First-principles data

[DFT-HSE06] orthorhombic LaO11Sr2Ta3(001) surface (space group Immm), terminated by Sr over 2 O, from the bulk band edges: E_vac − E_VBM = 7.50 eV
[r2SCAN+rVV10] rhombohedral HoSe2Tl (space group R-3m), 300 K: lattice contribution to the thermal conductivity parallel to a = 1.8 W/mK, phonon thermal conductivity along b = 1.8 W/mK, lattice thermal conductivity along the c axis = 1.3 W/mK
[DFT-HSE06] monoclinic N2O6Pd (space group P2_1/c), N 1s core level: binding energy relative to the valence band maximum = 403.76 eV
[a hydrogen-like model (on r2SCAN+rVV10's band mass)] 2H-S2W (space group P6_3/mmc), sulfur-site antimony (remark: a hydrogen-like estimate): energy of the defect's acceptor level (E_VBM = 0) = 0.09 eV, depth of the defect's deepest level from the nearer band edge = 0.09 eV
[DFT-PBEsol] orthorhombic Ir2W3Zr3 (space group Pmm2): E_f = -0.24 eV/atom
[Boltzmann equation in r2SCAN] rhombohedral AlO6Sc3 (space group R-3): relative coherence contribution to the lattice thermal conductivity at 300 K (BTE, r2SCAN) = 4.49 %, ratio of κL in the most conductive direction to that in the least conductive at 300 K (Boltzmann transport, r²SCAN) = 1.13, lowest principal lattice thermal conductivity at 300 K from the phonon Boltzmann equation with r2SCAN force constants = 16.11 W/mK, mean ratio of phonon line width to phonon frequency at 300 K (DFT-BTE, r2SCAN) = 1.11 %, isotropic average of the lattice thermal conductivity at 300 K at the r2SCAN level = 17.5 W/mK
[HSE06 + SOC] rhombohedral F6RhSc (space group R-3), electrons: maximum power factor per unit relaxation time (PF/τ) at 300 K = 37 ×10¹⁰ W/(m K² s), maximum power factor per unit relaxation time (PF/τ) at 600 K = 57 ×10¹⁰ W/(m K² s), maximum power factor per unit relaxation time (PF/τ) at 900 K = 63 ×10¹⁰ W/(m K² s)
[r2SCAN+rVV10] Bi2S3 (space group P-3m1): theoretical density = 6.44 g/cm3, decomposition energy ΔEd (compound minus competing phases) = 34 meV atom⁻¹, cohesive energy Ec = 3.26 eV/atom; vs observed: Bi2S3 (Pnma): cohesive energy 2.89 eV per atom (heats of formation); Bi2S3 (orthorhombic, Pnma): density 6.81 g/cm³
[r2SCAN+rVV10] VSe2 (2L): normal traction–separation stiffness = 62.2 GPa/nm, gap between the layers' outermost nuclei = 3.083 Å
[DFT (LDA)] orthorhombic AlGeO5Y (space group Pbam), aluminum-site indium, 1 in every 4 substituted (remark: doubtful: it includes the strain energy of another functional's geometry): energy of substitution = 5.58 eV
[DFT-r2SCAN] monoclinic Sn3Sr2Zn (space group Cm): distance between the nearest zinc and tin atoms = 2.62 Å, shortest Sn–Sn bond length = 2.88 Å, distance between the nearest strontium and tin atoms = 3.32 Å
[r2SCAN+rVV10] film of Cu3Au-type NbIr3(111) on orthorhombic CaAg(010): W_sep = 2.53 J m⁻², d_min (film–substrate) = 2.73 Å, junction contact potential = 2.61 eV